Simulation summary

Within r²SCAN, Ca3In2Ga3 in Cmcm, orthorhombic is found to have an optical dielectric constant (real part, 633 nm) of 0.60 and an absorptive part ε2 of the complex permittivity for 633 nm light of 27.
Within r2SCAN+rVV10, NH4Li(NH3)4PNH2S3·NH3 in P-1 is found to have an effective hole mass along a direction 8 degrees from the crystallographic b axis of 3.5 m_0, a hole effective mass at 19° from the normal to the bc plane of 17 m_0 and a mh* (18° from c) of 32 m_0.
Within HSE06, Hf2SnAs3 in P-4m2, tetragonal (in the Hf2GeAs3 lattice) is found to have a calculated VBM–CBM gap of 0.00 eV.
PdAu in C2/m, monoclinic was studied in HSE12s, where its lowest ω_opt(Γ) (< 0 if imaginary) equals 71.95 cm-1.